Simulation summary

crystal	space group	case	method	lattice thermal conductivity within one 100 nm grain (a) [W/(m K)]	lattice thermal conductivity within one 100 nm grain (b) [W/(m K)]	lattice thermal conductivity within one 100 nm grain (c) [W/(m K)]
Cu₃NbSe₂Te₂	No. 35	absolute temperature 300 K	r2SCAN+rVV10	3.0	2.9	2.7
BaF₅Sb	No. 57	absolute temperature 300 K	DFT-r2SCAN	0.69	0.68	0.97
GaMg₂O₆Sb	No. 146	absolute temperature 300 K	DFT-r2SCAN	6.7	6.7	7.0
AgInTeSe	I212121	at 300 K	r2SCAN+rVV10	0.56	0.61	0.53